Simulation summary

* cubic Cr4SnS8 [F-43m], (001) facet, 5.0 Å film: HSEsol (remark: doubtful: this k-mesh is coarse for a metal) E_vac − E_CBM 4.87 eV
* orthorhombic V2MnGe [Ama2]: r²SCAN shear modulus 102 GPa, E-modulus 245 GPa, Poisson's ratio σ 0.20, volumetric mass density 7.33 g/cc, B 138 GPa, universal anisotropy 0.17
* monoclinic Pt2RhSi [C2/m]: r²SCAN E_form -0.56 eV/atom
* tetragonal FeCoRh [I4mm]: r²SCAN Fe 3d partial density of states at the Fermi level per eV per Fe atom 0.26, Co 3d partial density of states at the Fermi level per eV per Co atom 0.58, Rh 4d partial density of states at the Fermi level per eV per Rh atom 0.51